First-principles data

Au2ScO4 (C2/c) was studied in DFT-r2SCAN, where its B0 equals 164 GPa.

K2SiAs2 (Ibam) was studied in r2SCAN+rVV10, where its B0 equals 26 GPa.

Within r2SCAN+rVV10, CaZn2As2 (P-3m1) is found to have a B0 of 68 GPa.

PrNb3O9 (Pna2_1) was studied in DFT-r2SCAN, where its B0 equals 175 GPa.

B4N2PBi (Cm) was studied in PET-OMat-S (machine-learned potential), where its B0 equals 61 GPa.

Within DFT-r2SCAN, Co3RuSb12 (R-3) is found to have a B0 of 93 GPa.

Sr2Ag3Al (Cm) was studied in DFT-r2SCAN, where its B0 equals 45 GPa.

MgAg2SiS4 (I-4) was studied in DFT-PBEsol, where its B0 equals 67 GPa.

indium orthoniobate (Cmmm) was studied in DFT-PBEsol, where its B0 equals 185 GPa. Experiment gives InNbO4 (wolframite, P2/c) a bulk modulus of 179 GPa.

Within DFT-r2SCAN, kagome Fe3Sn2 is found to have a B0 of 81 GPa.

Cu3SiS4 (I-42m) was studied in DFT-r2SCAN, where its B0 equals 90 GPa.

Within r2SCAN+rVV10, C3H5KO4 (P2_1/c) is found to have a B0 of 24 GPa.